First-principles data

At the r2SCAN+U level, Sr$_3$TiTaO$_7$ (space group Imm2) shows a Drude plasma frequency of 2.34 eV, a root-mean-square Fermi velocity of 5.13 ×10⁵ m/s, a figure of merit ρ$_{0λ}$ of 51.0 ×10⁻¹⁶ Ω m², a plasma frequency along the direction where it is lowest of 0.30 eV, a plasma frequency along the direction where it is highest of 3.12 eV and a ρλ product along the best axis of 26.5 ×10⁻¹⁶ Ω m².
According to r2SCAN meta-GGA, Ca$_3$Mg$_2$Ag$_4$ (space group C2/m) has a Drude plasma frequency of 4.95 eV, a root-mean-square Fermi velocity of 6.76 ×10⁵ m/s, a figure of merit ρ$_{0λ}$ of 14.7 ×10⁻¹⁶ Ω m², a plasma frequency along the direction where it is lowest of 3.81 eV, a plasma frequency along the direction where it is highest of 5.69 eV and a ρλ product along the best axis of 11.6 ×10⁻¹⁶ Ω m².
According to r2SCAN meta-GGA, Zr$_4$Zn$_3$In (space group P4/mmm) has a Drude plasma frequency of 2.79 eV, a root-mean-square Fermi velocity of 3.57 ×10⁵ m/s, a figure of merit ρ$_{0λ}$ of 23.7 ×10⁻¹⁶ Ω m², a plasma frequency along the direction where it is lowest of 1.63 eV, a plasma frequency along the direction where it is highest of 3.22 eV and a ρλ product along the best axis of 17.6 ×10⁻¹⁶ Ω m².
At the r2SCAN meta-GGA level, VCr$_3$Al (space group Cm) shows a Drude plasma frequency of 2.67 eV, a root-mean-square Fermi velocity of 2.38 ×10⁵ m/s, a figure of merit ρ$_{0λ}$ of 18.2 ×10⁻¹⁶ Ω m², a plasma frequency along the direction where it is lowest of 1.55 eV, a plasma frequency along the direction where it is highest of 3.95 eV and a ρλ product along the best axis of 9.19 ×10⁻¹⁶ Ω m².
According to r2SCAN meta-GGA, Y$_6$Si$_2$SeS$_3$ (space group C2/m) has a Drude plasma frequency of 3.79 eV, a root-mean-square Fermi velocity of 6.89 ×10⁵ m/s, a figure of merit ρ$_{0λ}$ of 24.4 ×10⁻¹⁶ Ω m², a plasma frequency along the direction where it is lowest of 3.48 eV, a plasma frequency along the direction where it is highest of 3.97 eV and a ρλ product along the best axis of 22.5 ×10⁻¹⁶ Ω m².
At the r2SCAN meta-GGA level, Zr4FeCoAs2 (space group Pm) shows a Drude plasma frequency of 2.34 eV, a root-mean-square Fermi velocity of 2.69 ×10⁵ m/s, a figure of merit ρ$_{0λ}$ of 26.1 ×10⁻¹⁶ Ω m², a plasma frequency along the direction where it is lowest of 1.53 eV, a plasma frequency along the direction where it is highest of 3.10 eV and a ρλ product along the best axis of 16.1 ×10⁻¹⁶ Ω m².
At the r2SCAN meta-GGA level, SrRh$_2$GeSi (space group P4/nmm) shows a Drude plasma frequency of 3.72 eV, a root-mean-square Fermi velocity of 4.63 ×10⁵ m/s, a figure of merit ρ$_{0λ}$ of 17.9 ×10⁻¹⁶ Ω m², a plasma frequency along the direction where it is lowest of 1.84 eV, a plasma frequency along the direction where it is highest of 4.37 eV and a ρλ product along the best axis of 13.1 ×10⁻¹⁶ Ω m².
At the r2SCAN+rVV10 level, Ni5PdSe12 (space group C2/m) shows a Drude plasma frequency of 2.49 eV, a root-mean-square Fermi velocity of 3.30 ×10⁵ m/s, a figure of merit ρ$_{0λ}$ of 29.0 ×10⁻¹⁶ Ω m², a plasma frequency along the direction where it is lowest of 2.41 eV, a plasma frequency along the direction where it is highest of 2.53 eV and a ρλ product along the best axis of 27.6 ×10⁻¹⁶ Ω m².